DFT results

At the DFT-r2SCAN level, Ti3Ir2Au in P4/mmm shows a shear modulus of 78.8 GPa, a Young's modulus of 209 GPa, a Poisson ratio of 0.32, a density of 12.9 g/cm³, a hydrostatic bulk modulus of 197 GPa and a universal anisotropy index of 0.45.

According to r²SCAN+U, the bismuth tin molybdenum oxide BiSnMoO6 in P4_2nm, tetragonal has an other spins edge below the valence band top of 0.63 eV and an other spins edge above the conduction band bottom of 0.40 eV.